DFT results

Formula, Space group, Case, Method, Result
SnS2, R-3m, -, rev-vdW-DF2, volume 23.0 Å³ per atom
Zr-Mo-Al compound ZrMo₂Al₄, "I4/mmm, #139", (101) facet, the study of adsorption in HSE06 (starting from r2SCAN's structures), adsorption energy of H by HSE06 -0.56 eV; adsorption energy of S by HSE06 -1.99 eV; adsorption energy of H less that of S by HSE06 1.43 eV
erbium aluminum silicide Er₂Al₃Si₂, "C2/m, #12", -, r²SCAN, states at the Fermi level 0.26 per eV per atom
cubic diamond (carbon), -, vacancy–Be defect pair (V_C–Be_C), HSE06, binding energy (positive if they attract) (Fermi level at the valence band's top) 4.12 eV; binding energy (positive if they attract) (Fermi level at mid-gap) 3.46 eV; binding energy (positive if they attract) (between neutral defects) 5.20 eV